Crystal & Symmetry & Theory & Result \\
\hline
YCuSe$_{2}$ & No. 12 & r²SCAN & lattice vibrational entropy at 50 K 18.4 J/(mol K); lattice vibrational entropy at 100 K 56.4 J/(mol K); lattice vibrational entropy at 200 K 114.0 J/(mol K); lattice vibrational entropy at 298 K 151.6 J/(mol K); lattice vibrational entropy at 600 K 220.0 J/(mol K); lattice vibrational entropy at 1000 K 270.4 J/(mol K) \\
arsenopyrite-type RhP$_{2}$ & No. 14 & r²SCAN & isochoric heat capacity C$_{V}$ at T = 50 K 5.1 J/(mol K); isochoric heat capacity C$_{V}$ at T = 100 K 23.4 J/(mol K); isochoric heat capacity C$_{V}$ at T = 200 K 50.7 J/(mol K); isochoric heat capacity C$_{V}$ at T = 298 K 62.1 J/(mol K); isochoric heat capacity C$_{V}$ at T = 600 K 71.4 J/(mol K); isochoric heat capacity C$_{V}$ at T = 1000 K 73.5 J/(mol K) \\